Crystal & Symmetry & Theory & Unit cell volume [Å³] & Number of atoms in the cell \\
\hline
PbI4 & P-43m & LDA & 201.1 & 5 \\